DFT results

With r²SCAN with HSE06 band edges, we obtain for the ZrO2/Cu3Mg interface (remark: a learned potential made the glass; doubtful) a p-SBH of 4.32 eV.
Calculations on crystalline Ti3AlC4 on amorphous Al2O3 with 4.5 O/nm² between them with r²SCAN with HSE06 band edges (remark: a learned potential made the glass; doubtful) yield a p-SBH of 4.349 eV.
With r²SCAN with HSE06 band edges, we obtain for an Yb/InGaP2(110) Schottky contact (remark: this method failed a lab check: a barrier's change between two contacts on one III–V crystal; this method failed a lab check: a barrier's change between two nitrides or other such compounds on Si or Ge) a p-SBH of 1.03 eV.
With r²SCAN with hybrid band edges, we obtain for Hf0.9Dy0.1O1.95 in contact with 4H-SiC (remark: a learned potential made the glass; 4f levels left out) a band offset VBM(4H-SiC) − VBM(Hf0.9Dy0.1O1.95) of 2.129 eV.